tetragonal lead titanate [#99], +1.5% biaxial strain in the (001) plane / PBEsol on HSE06 bands with spin–orbit coupling / p-type carrier mobility at 300 K (orientational average): 86.57 cm²/(V s) / 300 K average hole mobility in the plane of the applied strain: 107.1 cm²/(V s) / hole mobility μ_⊥ at 300 K (perpendicular to the strain plane): 45.46 cm²/(V s)
tetragonal ScGaAl₂N₄ (scandium gallium aluminum nitride) [#99], -1% uniaxial strain along [001] / PBE / theoretical direct gap E_g,dir: 0.715 eV
tetragonal CaTh₂S₃ (calcium thorium sulfide) [#139] / r2SCAN+rVV10 / cell volume per atom: 23.0 Å³ per atom
In2TeO6 [P42/mnm] / DD-RSH-CAM / theoretical DD-RSH-CAM band gap: 3.91 eV
orthorhombic BeS₂ (beryllium sulfide) [#66] / PBEsol / Voigt–Reuss–Hill shear modulus: 14.83 GPa / Hill Young's modulus E_H: 39.48 GPa / ν (Hill average): 0.331 / longitudinal wave velocity of the polycrystalline aggregate: 5.468 km/s / transverse wave speed c_T in a polycrystalline solid: 2.749 km/s / Θ_D (elastic): 334.7 K
rhombohedral GdAlF₆ (gadolinium aluminum fluoride) [#148] / r2SCAN / theoretical energy gap: 6.33 eV
orthorhombic Cs₂Cu₇Se₄Te₂ [#35] / r2SCAN / density ρ: 6.09 g/cm³ / energy above the convex hull of competing phases: 22 meV per atom / cohesive energy per atom: 3.33 eV atom⁻¹ / DOS at E_F: 0.49 per eV per atom
tetragonal TiNi₄As₂ (titanium nickel arsenide) [#136], double counting: fixed, kelvin: 600 / PBEsol+DMFT at 600 K with a fixed double counting, paramagnetic / charge gap of the paramagnetic DMFT solution: 0.0 eV / DMFT mass enhancement 1/Z: 1.4 / γ_DMFT per f.u.: 25.0 mJ/(mol K²) / max. long-lived local moment m_z (DMFT, PM phase): 0.3 μ_B / largest single-axis instantaneous local moment from dynamical mean-field theory: 1.66 μ_B
monoclinic La₂CuFeO₆ (lanthanum copper iron oxide) [#14] / r2SCAN / magnetization M: 0.00 μB/atom
tetragonal intermetallic CoAgCu₂ [#139] / EAM (force field) (remark: not the ground state) / cell volume per atom: 13.3 Å³ per atom
cubic intermetallic ScPd₂Tl [#225] / r2SCAN+rVV10 / theoretical energy gap: 0.00 eV
trigonal LiPdGaF₆ (lithium palladium gallium fluoride) [#163], transition: Néel / r2SCAN linear response, Monte Carlo / antiferromagnetic ordering temperature T_N from linear-response exchange parameters: 24 K
rock-salt tantalum carbide [#225], at 6 GPa / PET-OMAD-S (machine-learned potential) / incompressibility: 331 GPa; vs measured: TaC (Fm-3m) at ambient pressure: bulk modulus = 330 GPa (298 K, isothermal)
tetragonal Pd₅HgP (palladium mercury phosphide) [#123] / PBEsol / E_form: -0.43 eV atom⁻¹
Ba2AlGe [Pmmn], (001) surface / r2SCAN+rVV10 / surface energy γ: 0.36 J m-2
orthorhombic NbMoN₂ (niobium molybdenum nitride) [#25] / PBEsol / lowest q = 0 optical phonon frequency ν_opt (minus sign if imaginary): 202.8 cm^-1 / total EPC strength λ: 0.479 / electronic mean free path at T = 300 K: 6.866 nm